With r2SCAN, we obtain for calcium thallium indium nitride (Ca2Tl3InN) (space group R3m, #160) a magnetic moment of 0.00 μB/formula unit. Calculations on Bi2Ti2S5 (space group P-3m1) with r2SCAN+D4 yield a magnetic moment of 0.00 μB/formula unit. With PBEsol, we obtain for intermetallic PrScAgZn (space group P4mm, #99) (remark: another spin order may be lower) a magnetic moment of 2.51 μB/formula unit. Calculations on Rb2AsCl5 (space group I4mm, #107) with r2SCAN+rVV10 yield a magnetic moment of 0.00 μB/formula unit. Calculations on SrSnO2 (space group P4/nmm) with r2SCAN yield a magnetic moment of 0.00 μB/formula unit. Calculations on intermetallic TiTaMoMn (space group P4mm, #99) with r2SCAN yield a magnetic moment of 0.00 μB/formula unit. Calculations on rhodium germanide (Rh7Ge) (space group P-6m2, #187) with r2SCAN yield a magnetic moment of 0.00 μB/formula unit. With r2SCAN, we obtain for AlBe2Si3O5N3 (space group Pm, #6) a magnetic moment of 0.00 μB/formula unit. Calculations on intermetallic VMnNi6 (space group P4/mmm, #123) with r2SCAN yield a magnetic moment of 5.2 μB/formula unit. With r2SCAN, we obtain for hafnium selenide (HfSe) (space group P-6m2, #187) a magnetic moment of 0.00 μB/formula unit. With HSEsol, we obtain for TmGaO3 (space group Pnma) (remark: 4f moments left out) a magnetic moment of 0.00 μB/formula unit. With r2SCAN+rVV10, we obtain for K2NiF4-type Ca2GeO4 (space group I4/mmm) a magnetic moment of 0.00 μB/formula unit. Calculations on iron cobalt nickel silicide (Fe2Co5Ni2Si) (space group P4/mmm, #123) with PBEsol (remark: another spin order may be lower) yield a magnetic moment of 11.95 μB/formula unit. Calculations on lead platinum fluoride (PbPtF6) (space group R-3m, #166) with r2SCAN yield a magnetic moment of 0.00 μB/formula unit. Calculations on intermetallic Pt4Zn5 (space group I4/mmm, #139) with r2SCAN yield a magnetic moment of 0.00 μB/formula unit. With HSEsol, we obtain for caesium germanium chloride (space group P2_1/m, #11) a magnetic moment of 0.00 μB/formula unit.